Simulation summary

formula; space group; case; method; remark; result
Ag₄₀Au₁₅Hg intermetallic; P1; dilute solid solution of mercury; r²SCAN; with the Hg on Ag; "solution energy E_sol of the solute 0.08 eV; dopant solution enthalpy ΔH_sol at the solid solubility limit 0.08 eV; dopant relaxation volume 3.7 Å³; binding energy of the impurity-vacancy pair 0.16 eV"
aluminum zirconium nitride AlZr₆N₄; Cmcm; -; r²SCAN; -; "second-order elastic constant C44 101 GPa; second-order elastic constant C55 127 GPa; second-order elastic constant C66 152 GPa"
Mn₂Ta Laves phase; -; -; PBEsol; -; spin magnetic moment of Mn 0.62 μ_B
orthorhombic Pt₂Ge₃(100) on top of fcc Cu(100); -; -; r2SCAN+rVV10; -; "work of separation (WoS) 2.53 J/m²; minimum atom–atom distance between film and substrate 2.41 Å; junction contact potential -0.00596 eV"